Computed values

Crystal & Space group & Case & Method & α at λ = 589 nm [per μm] & Theoretical maximum solar cell efficiency for a film 500 nm thick [%] & ion-clamped dielectric constant within the independent-particle approximation (IPA) & Abbe no. \\
\hline
VO & No. 194 & gap: HSE06, wavelength: 589, thickness: 500 & r2SCAN+U with independent particles and HSE06's gap & 0.00 & 1.3 & 5.84 & 14.4 \\